r2SCAN run on Ti5Pt6Zn (Immm) finished: Ti 3d partial density of states at the Fermi level per eV per Ti atom = 1.03, Pt 5d partial density of states at the Fermi level per eV per Pt atom = 0.27, Zn 3d partial density of states at the Fermi level per eV per Zn atom = 0.017
r2SCAN run on Sr2IrAgN (P4/mmm) finished: Sr 4d partial density of states at the Fermi level per eV per Sr atom = 0.47, Ir 5d partial density of states at the Fermi level per eV per Ir atom = 0.34, Ag 4d partial density of states at the Fermi level per eV per Ag atom = 0.019, N 2p partial density of states at the Fermi level per eV per N atom = 0.18
r2SCAN run on lanthanum copper germanide (LaCu₄Ge₂) (Cmmm) finished: La 5d partial density of states at the Fermi level per eV per La atom = 0.49, La 4f partial density of states at the Fermi level per eV per La atom = 0.083, Cu 3d partial density of states at the Fermi level per eV per Cu atom = 0.096, Ge 4s partial density of states at the Fermi level per eV per Ge atom = 0.039, Ge 4p partial density of states at the Fermi level per eV per Ge atom = 0.30
r2SCAN run on Pr-Ni-Pb compound Pr₅NiPb₃ (P6₃/mcm) finished: Pr 5d partial density of states at the Fermi level per eV per Pr atom = 1.06, Ni 3d partial density of states at the Fermi level per eV per Ni atom = 0.43, Pb 6s partial density of states at the Fermi level per eV per Pb atom = 0.014, Pb 6p partial density of states at the Fermi level per eV per Pb atom = 0.25
r2SCAN run on W-Rh-Ir compound WRhIr₂ (Ama2) finished: W 5d partial density of states at the Fermi level per eV per W atom = 0.49, Rh 4d partial density of states at the Fermi level per eV per Rh atom = 0.67, Ir 5d partial density of states at the Fermi level per eV per Ir atom = 0.51
r2SCAN run on lanthanum platinum tin silicide (La₂Pt₃SnSi₄) (P-4m2) finished: La 5d partial density of states at the Fermi level per eV per La atom = 0.31, La 4f partial density of states at the Fermi level per eV per La atom = 0.070, Pt 5d partial density of states at the Fermi level per eV per Pt atom = 0.13, Sn 5s partial density of states at the Fermi level per eV per Sn atom = 0.078, Sn 5p partial density of states at the Fermi level per eV per Sn atom = 0.13, Si 3p partial density of states at the Fermi level per eV per Si atom = 0.19
r2SCAN run on Fe-Pt compound FePt (Pmma) finished: Fe 3d partial density of states at the Fermi level per eV per Fe atom = 0.65, Pt 5d partial density of states at the Fermi level per eV per Pt atom = 0.17
r2SCAN run on Ca-Mg-Au-Al compound Ca₂MgAu₄Al₃ (P-4m2) finished: Ca 3d partial density of states at the Fermi level per eV per Ca atom = 0.54, Au 5d partial density of states at the Fermi level per eV per Au atom = 0.095, Al 3p partial density of states at the Fermi level per eV per Al atom = 0.72
r2SCAN run on yttrium cobalt nickel germanide (Y₂Co₃NiGe₄) (P-4m2) finished: Y 4d partial density of states at the Fermi level per eV per Y atom = 0.62, Co 3d partial density of states at the Fermi level per eV per Co atom = 0.98, Ni 3d partial density of states at the Fermi level per eV per Ni atom = 0.39, Ge 4s partial density of states at the Fermi level per eV per Ge atom = 0.042, Ge 4p partial density of states at the Fermi level per eV per Ge atom = 0.32
r2SCAN run on Y₂Ta₂GeSi (P4mm) finished: Y 4d partial density of states at the Fermi level per eV per Y atom = 0.38, Ta 5d partial density of states at the Fermi level per eV per Ta atom = 0.42, Ge 4s partial density of states at the Fermi level per eV per Ge atom = 0.004, Ge 4p partial density of states at the Fermi level per eV per Ge atom = 0.060, Si 3p partial density of states at the Fermi level per eV per Si atom = 0.056
r2SCAN run on Ba-In-Sn compound Ba₂In₃Sn (Pmm2) finished: Ba 5d partial density of states at the Fermi level per eV per Ba atom = 0.57, In 5s partial density of states at the Fermi level per eV per In atom = 0.015, In 5p partial density of states at the Fermi level per eV per In atom = 0.30, Sn 5s partial density of states at the Fermi level per eV per Sn atom = 0.022, Sn 5p partial density of states at the Fermi level per eV per Sn atom = 0.17
r2SCAN run on Mg-Ag-Au compound MgAgAu₂ (I-4m2) finished: Ag 4d partial density of states at the Fermi level per eV per Ag atom = 0.046, Au 5d partial density of states at the Fermi level per eV per Au atom = 0.058
r2SCAN run on scandium zirconium indium nitride (Sc₂ZrInN) (P4/mmm) finished: Sc 3d partial density of states at the Fermi level per eV per Sc atom = 0.68, Zr 4d partial density of states at the Fermi level per eV per Zr atom = 0.91, In 5s partial density of states at the Fermi level per eV per In atom = 0.001, In 5p partial density of states at the Fermi level per eV per In atom = 0.025, N 2p partial density of states at the Fermi level per eV per N atom = 0.043
r2SCAN run on Zr-Cu-Ag compound Zr₈CuAg₃ (P4/mmm) finished: Zr 4d partial density of states at the Fermi level per eV per Zr atom = 0.58, Cu 3d partial density of states at the Fermi level per eV per Cu atom = 0.11, Ag 4d partial density of states at the Fermi level per eV per Ag atom = 0.033
r2SCAN+U run on Mn₂O₃F (C2) finished: Mn 3d partial density of states at the Fermi level per eV per Mn atom = 0.13, O 2p partial density of states at the Fermi level per eV per O atom = 0.053, F 2p partial density of states at the Fermi level per eV per F atom = 0.040
r2SCAN run on Sc3RhC4 (C2/m) finished: Sc 3d partial density of states at the Fermi level per eV per Sc atom = 0.21, Rh 4d partial density of states at the Fermi level per eV per Rh atom = 0.24, C 2p partial density of states at the Fermi level per eV per C atom = 0.14
r2SCAN run on Sc-Zr-Rh compound Sc₃ZrRh (C2/m) finished: Sc 3d partial density of states at the Fermi level per eV per Sc atom = 0.81, Zr 4d partial density of states at the Fermi level per eV per Zr atom = 1.33, Rh 4d partial density of states at the Fermi level per eV per Rh atom = 0.25
r2SCAN run on Si₃C (P-4m2) finished: Si 3p partial density of states at the Fermi level per eV per Si atom = 0.070, C 2p partial density of states at the Fermi level per eV per C atom = 0.031
r2SCAN+rVV10 run on In-Bi compound In₂Bi (Fmmm) finished: In 5s partial density of states at the Fermi level per eV per In atom = 0.11, In 5p partial density of states at the Fermi level per eV per In atom = 0.26, Bi 6s partial density of states at the Fermi level per eV per Bi atom = 0.040, Bi 6p partial density of states at the Fermi level per eV per Bi atom = 0.45
r2SCAN run on Sc-Ru-Au compound Sc₂RuAu (P4/mmm) finished: Sc 3d partial density of states at the Fermi level per eV per Sc atom = 0.43, Ru 4d partial density of states at the Fermi level per eV per Ru atom = 0.33, Au 5d partial density of states at the Fermi level per eV per Au atom = 0.090
r2SCAN run on Mg3In2Ga4 (C2/c) finished: In 5s partial density of states at the Fermi level per eV per In atom = 0.11, In 5p partial density of states at the Fermi level per eV per In atom = 0.35, Ga 4s partial density of states at the Fermi level per eV per Ga atom = 0.10, Ga 4p partial density of states at the Fermi level per eV per Ga atom = 0.35
r2SCAN run on Ta3CrAl2C (Fd-3m) finished: Ta 5d partial density of states at the Fermi level per eV per Ta atom = 0.34, Cr 3d partial density of states at the Fermi level per eV per Cr atom = 0.63, Al 3p partial density of states at the Fermi level per eV per Al atom = 0.097, C 2p partial density of states at the Fermi level per eV per C atom = 0.053
r2SCAN run on MgGa7 (Fm-3m) finished: Ga 4s partial density of states at the Fermi level per eV per Ga atom = 0.13, Ga 4p partial density of states at the Fermi level per eV per Ga atom = 0.27
r2SCAN run on Y-Co-Ga compound YCo₃Ga₂ (P-62m) finished: Y 4d partial density of states at the Fermi level per eV per Y atom = 0.37, Co 3d partial density of states at the Fermi level per eV per Co atom = 0.72, Ga 4s partial density of states at the Fermi level per eV per Ga atom = 0.031, Ga 4p partial density of states at the Fermi level per eV per Ga atom = 0.30